Calculated properties

| crystal | space group | theory | colour CIELAB (L*) | colour CIELAB (a*) | colour CIELAB (b*) | colour CIELAB (C*) |
|---|---|---|---|---|---|---|
| YAl<sub>2</sub>Sn | P4/mmm, No. 123 | DFT (r2SCAN) | 85 | -2 | 0.00 | 2 |
| YFe<sub>2</sub>Co<sub>2</sub> | I4/mmm, No. 139 | DFT (r2SCAN) | 80 | -2 | 5 | 5 |
| Sr<sub>3</sub>Rh<sub>4</sub>As<sub>4</sub> | I-43m, No. 217 | DFT (r2SCAN) | 73 | 2 | 6 | 6 |
| L12 LaPb<sub>3</sub> | Pm-3m, No. 221 | DFT (r2SCAN) | 87 | 0.00 | 4 | 4 |
| La<sub>2</sub>AgIn | Fm-3m, No. 225 | DFT (r2SCAN) | 80 | -6 | 2 | 6 |
| Pd3CrS4 | P-43m | DFT (r2SCAN) | 66 | 0.00 | -5 | 5 |
| Pd<sub>12</sub>ZnAl<sub>3</sub> | P4/mmm, No. 123 | DFT (r2SCAN) | 85 | -3 | 3 | 5 |
| ScCrNi<sub>4</sub> | F-43m, No. 216 | DFT (r2SCAN) | 82 | -2 | 7 | 7 |
| Ti2PdAl3 | P63/mmc | DFT (r2SCAN) | 79 | -2 | 9 | 9 |
| Sc<sub>3</sub>Sb<sub>2</sub>O<sub>2</sub> | C2/m, No. 12 | DFT (r2SCAN) | 69 | 0.00 | -2 | 2 |
| YScZn<sub>17</sub> | R3m, No. 160 | DFT (r2SCAN) | 81 | 0.00 | -6 | 6 |
| In<sub>4</sub>Sb<sub>3</sub>Se | I-42m, No. 121 | r²SCAN+rVV10 | 67 | -2 | -4 | 4 |
| Y2Rh3In | P-3m1 | DFT (r2SCAN) | 73 | 6 | 6 | 8 |
| SrZnSn<sub>3</sub> | I4mm, No. 107 | DFT (r2SCAN) | 82 | 0.00 | -2 | 2 |
| ScTiGe<sub>4</sub> | Amm2, No. 38 | DFT (r2SCAN) | 79 | -1 | 0.00 | 1 |
| Sr5Ga9 | R-3m | DFT (r2SCAN) | 81 | 0.00 | 0.00 | 0.00 |
| CaIn<sub>4</sub>Sn | Cmcm, No. 63 | DFT (r2SCAN) | 93 | 0.00 | 2 | 2 |
| BaPd<sub>2</sub>Si | Pmmn, No. 59 | DFT (r2SCAN) | 78 | -3 | 16 | 16 |
| Y<sub>12</sub>Ni<sub>5</sub>Al | Immm, No. 71 | DFT (r2SCAN) | 78 | 0.00 | 2 | 2 |
| BaPuTi<sub>2</sub>O<sub>6</sub> | P4/mmm, No. 123 | r²SCAN+U | 42 | -3 | -3 | 4 |
| LiTi<sub>3</sub>N<sub>4</sub> | Cmmm, No. 65 | DFT (r2SCAN) | 66 | -3 | -5 | 6 |
| TiPd<sub>4</sub>Al<sub>3</sub> | R-3m, No. 166 | DFT (r2SCAN) | 79 | 3 | 11 | 11 |
| Nb<sub>4</sub>Cr<sub>3</sub>Ru | Pmmm, No. 47 | DFT (r2SCAN) | 82 | -2 | 0.00 | 2 |
| MgNbNi<sub>2</sub>Sn<sub>2</sub> | R3m, No. 160 | DFT (r2SCAN) | 76 | -4 | 2 | 5 |
| Hf2Pd3Pt3 | Pmmm | DFT (r2SCAN) | 82 | -1 | -1 | 1 |
| Y<sub>3</sub>Mg<sub>3</sub>Au<sub>2</sub>Ga | P-62m, No. 189 | DFT (r2SCAN) | 82 | 1 | 1 | 1 |
| CaSnSb | P4/nmm, No. 129 | r²SCAN+rVV10 | 73 | -1 | 6 | 7 |
| Sc<sub>2</sub>PdZn | Fm-3m, No. 225 | DFT (r2SCAN) | 64 | 16 | 2 | 16 |
| AcFePH | P4/nmm, No. 129 | DFT (r2SCAN) | 68 | 0.00 | 5 | 5 |
| Sr<sub>4</sub>CaMg<sub>5</sub> | P4/mmm, No. 123 | DFT (r2SCAN) | 82 | -5 | 1 | 5 |
| HfAu<sub>4</sub>Zn<sub>3</sub> | P4/mmm, No. 123 | DFT (r2SCAN) | 81 | 0.00 | 3 | 3 |
| Sr2Cu4InSn3 | P-4m2 | DFT (r2SCAN) | 78 | 4 | 15 | 16 |